Simulation summary

[r2SCAN meta-GGA] CsBaTa2S6 (P21/m, no. 11): unit cell volume = 520.0 Å³, number of atoms in the cell = 20, volume per atom = 26.00 Å³
[r2SCAN meta-GGA] Sr2Cu (Pnma): unit cell volume = 463.9 Å³, number of formula units Z = 4
[r²SCAN+rVV10] Cs2InAsTe (Ima2): unit cell volume = 851.0 Å³, number of atoms in the cell = 20
[r2SCAN meta-GGA] CuAlW2N4 (Pnnm, no. 58): unit cell volume = 150.7 Å³, number of formula units Z = 2